ordered CaMgAu₂Al₀.₅Ga₀.₅ (space group C222, #21); MS1; unit cell volume (20 atoms): 422.0 Å³; volume per atom: 21.10 Å³
Ta3Pt3Cu4 (space group P3m1); DFT-r2SCAN; unit cell volume (Z = 1): 149.9 Å³
Fe₄RuCoAl₆ (space group Cmmm, #65); DFT-PBEsol; unit cell volume (Z = 2): 283.4 Å³
Co4Pd3Pt2 (space group C2/m); DFT-r2SCAN; unit cell volume: 242.0 Å³; number of atoms in the cell: 18
HfZr₄Hg (space group P4/mmm, #123); DFT-PBEsol; unit cell volume: 129.9 Å³; number of atoms in the cell: 6
HoFe₄Al₈ (space group I4/mmm, #139); DFT-r2SCAN; unit cell volume: 377.5 Å³; number of formula units Z: 2
spinel ZnFe2O4 (space group Fd-3m); DFT-PBE; unit cell volume (56 atoms): 612.6 Å³
WRu₃Al₂ (space group P4/mmm, #123); HISS; unit cell volume (6 atoms): 81.37 Å³